{"formula": "C10H7CuN7O", "sg": "P-1, triclinic", "xc": "r2SCAN+rVV10 shifted to the HSE06 gap", "refractive index at long wavelengths": 1.74, "electronic permittivity": 3.03, "refractive index at 589 nm": 1.77, "birefringence at long wavelengths": 0.313, "birefringence at 589 nm": 0.335, "Abbe number": 36}
{"formula": "Na2LiBi", "sg": "P63/mmc, hexagonal", "xc": "r2SCAN+rVV10 shifted to the HSE06 gap", "refractive index at long wavelengths": 3.01, "electronic permittivity": 9.08, "refractive index at 589 nm": 3.83, "birefringence at long wavelengths": 0.074, "birefringence at 589 nm": 0.310, "onset of direct absorption at 1 per μm [eV]": 0.65}
{"formula": "Rb4TlI5", "sg": "Immm, orthorhombic", "xc": "r2SCAN+rVV10 shifted to the HSE06 gap", "refractive index at long wavelengths": 1.82, "electronic permittivity": 3.32, "refractive index at 589 nm": 1.88, "birefringence at long wavelengths": 0.014, "birefringence at 589 nm": 0.024, "Abbe number": 19}
{"formula": "Rb4PdO2", "sg": "R-3m, rhombohedral", "xc": "r2SCAN+rVV10 shifted to the HSE06 gap", "refractive index at long wavelengths": 2.01, "electronic permittivity": 4.02, "refractive index at 589 nm": 2.14, "birefringence at long wavelengths": 0.011, "birefringence at 589 nm": 0.019, "onset of direct absorption at 1 per μm [eV]": 2.67}
{"formula": "KLa(CO3)2", "sg": "C2/c, monoclinic", "xc": "r2SCAN shifted to the HSE06 gap", "refractive index at long wavelengths": 1.64, "electronic permittivity": 2.68, "refractive index at 589 nm": 1.65, "birefringence at long wavelengths": 0.126, "birefringence at 589 nm": 0.133, "Abbe number": 55}
{"formula": "Cs3TeF8", "sg": "I-42m", "xc": "r2SCAN shifted to the HSE06 gap", "refractive index at long wavelengths": 1.68, "electronic permittivity": 2.82, "refractive index at 589 nm": 1.48, "birefringence at long wavelengths": 0.055, "birefringence at 589 nm": 0.059, "onset of direct absorption at 1 per μm [eV]": 1.51}
{"formula": "Ca2Nb2O7", "sg": "C2/m", "xc": "r2SCAN shifted to the HSE06 gap", "refractive index at long wavelengths": 1.85, "electronic permittivity": 3.42, "refractive index at 589 nm": 1.88, "birefringence at long wavelengths": 0.046, "birefringence at 589 nm": 0.046, "Abbe number": 36, "lab value": "Ca2Nb2O7 (P21): refractive index = 2.17 (single crystal, greatest principal value)"}
{"formula": "CaIn2SnCl6", "sg": "R3, rhombohedral", "xc": "r2SCAN+rVV10 shifted to the HSE06 gap", "refractive index at long wavelengths": 2.03, "electronic permittivity": 4.11, "refractive index at 589 nm": 2.11, "birefringence at long wavelengths": 0.013, "birefringence at 589 nm": 0.002, "Abbe number": 16}
{"formula": "AuS2Br2", "sg": "P-1, triclinic", "xc": "r2SCAN+rVV10 shifted to the HSE06 gap", "refractive index at long wavelengths": 2.87, "electronic permittivity": 8.23, "birefringence at long wavelengths": 1.636, "birefringence at 589 nm": 1.275, "onset of direct absorption at 1 per μm [eV]": 1.31}
{"formula": "BaLaCuCoO5", "sg": "P4mm, tetragonal", "xc": "r2SCAN+U shifted to the HSE06 gap", "refractive index at long wavelengths": 2.36, "electronic permittivity": 5.58, "refractive index at 589 nm": 2.61, "birefringence at long wavelengths": 0.125, "birefringence at 589 nm": 0.271, "onset of direct absorption at 1 per μm [eV]": 2.75}
{"formula": "CsScH2As2O8", "sg": "P21/c, monoclinic", "xc": "r2SCAN shifted to the HSE06 gap", "refractive index at long wavelengths": 1.69, "electronic permittivity": 2.85, "refractive index at 589 nm": 1.71, "birefringence at long wavelengths": 0.021, "birefringence at 589 nm": 0.022, "Abbe number": 52}
{"formula": "NaLiRhF5", "sg": "C2/c, monoclinic", "xc": "r2SCAN shifted to the HSE06 gap", "refractive index at long wavelengths": 1.57, "electronic permittivity": 2.47, "refractive index at 589 nm": 1.60, "birefringence at long wavelengths": 0.071, "birefringence at 589 nm": 0.097, "Abbe number": 30}
{"formula": "Ni3Ti3Te2O16", "sg": "Cm, monoclinic", "xc": "r2SCAN+U shifted to the HSE06 gap", "refractive index at long wavelengths": 2.27, "electronic permittivity": 5.17, "refractive index at 589 nm": 2.54, "birefringence at long wavelengths": 0.288, "birefringence at 589 nm": 0.548, "onset of direct absorption at 1 per μm [eV]": 1.65}
{"formula": "NaRuO(AsO4)", "sg": "C2/c, monoclinic", "xc": "r2SCAN shifted to the HSE06 gap", "refractive index at long wavelengths": 2.42, "electronic permittivity": 5.87, "refractive index at 589 nm": 2.87, "birefringence at long wavelengths": 1.141, "birefringence at 589 nm": 1.951, "onset of direct absorption at 1 per μm [eV]": 2.47}
{"formula": "SrPrCuTe3", "sg": "Cmcm, orthorhombic", "xc": "r2SCAN+rVV10 shifted to the HSE06 gap", "refractive index at long wavelengths": 2.88, "electronic permittivity": 8.29, "refractive index at 589 nm": 3.33, "birefringence at long wavelengths": 0.085, "birefringence at 589 nm": 0.185, "onset of direct absorption at 1 per μm [eV]": 1.62}
{"formula": "MgTi2O5", "sg": "Cmcm, orthorhombic", "xc": "r2SCAN shifted to the HSE06 gap", "refractive index at long wavelengths": 1.88, "electronic permittivity": 3.55, "refractive index at 589 nm": 1.92, "birefringence at long wavelengths": 0.160, "birefringence at 589 nm": 0.168, "Abbe number": 34, "lab value": "refractive index = 2.23 (at 589 nm, greatest principal value)"}
{"formula": "monoclinic ZrO2", "sg": "P21/c, monoclinic", "xc": "r2SCAN shifted to the HSE06 gap", "refractive index at long wavelengths": 2.12, "electronic permittivity": 4.47, "refractive index at 589 nm": 2.16, "birefringence at long wavelengths": 0.081, "birefringence at 589 nm": 0.087, "Abbe number": 39, "lab value": "refractive index = 2.19 (baddeleyite, at 589 nm, single value), size of the birefringence = 0.07 (baddeleyite, greatest minus least index); ZrO2 (phase not stated): electronic permittivity = 4.8 (refractive index squared)"}
{"formula": "HgZnS2", "sg": "P3m1, trigonal", "xc": "r2SCAN shifted to the HSE06 gap", "refractive index at long wavelengths": 2.53, "electronic permittivity": 6.40, "refractive index at 589 nm": 2.72, "birefringence at long wavelengths": 0.101, "birefringence at 589 nm": 0.319, "onset of direct absorption at 1 per μm [eV]": 1.46}
{"formula": "NaClO4·2H2O", "sg": "P-1, triclinic", "xc": "r2SCAN+rVV10 shifted to the HSE06 gap", "refractive index at long wavelengths": 1.49, "electronic permittivity": 2.22, "refractive index at 589 nm": 1.50, "birefringence at long wavelengths": 0.028, "birefringence at 589 nm": 0.028, "Abbe number": 80}
{"formula": "SrPb3S4", "sg": "Cmmm, orthorhombic", "xc": "r2SCAN shifted to the HSE06 gap + SOC", "refractive index at long wavelengths": 3.47, "electronic permittivity": 12.0, "refractive index at 589 nm": 3.83, "birefringence at long wavelengths": 0.041, "birefringence at 589 nm": 0.117, "onset of direct absorption at 1 per μm [eV]": 0.74}
{"formula": "Na2SbF6", "sg": "P42/mnm, tetragonal", "xc": "r2SCAN shifted to the HSE06 gap", "refractive index at long wavelengths": 1.59, "electronic permittivity": 2.53, "refractive index at 589 nm": 1.24, "birefringence at long wavelengths": 0.038, "birefringence at 589 nm": 0.163, "onset of direct absorption at 1 per μm [eV]": 1.60}
{"formula": "AuScSnSe3", "sg": "Pnma, orthorhombic", "xc": "r2SCAN+rVV10 shifted to the HSE06 gap", "refractive index at long wavelengths": 3.58, "electronic permittivity": 12.8, "refractive index at 589 nm": 4.17, "birefringence at long wavelengths": 0.220, "birefringence at 589 nm": 0.647, "onset of direct absorption at 1 per μm [eV]": 1.35}
{"formula": "NaYbCu2F8", "sg": "I422, tetragonal", "xc": "r2SCAN shifted to the HSE06 gap", "refractive index at long wavelengths": 1.49, "electronic permittivity": 2.21, "refractive index at 589 nm": 1.50, "birefringence at long wavelengths": 0.027, "birefringence at 589 nm": 0.029, "Abbe number": 81}
{"formula": "Pb2O(OH)I", "sg": "C2/m, monoclinic", "xc": "r2SCAN+rVV10 shifted to the HSE06 gap", "refractive index at long wavelengths": 2.15, "electronic permittivity": 4.60, "refractive index at 589 nm": 2.26, "birefringence at long wavelengths": 0.261, "birefringence at 589 nm": 0.327, "Abbe number": 13}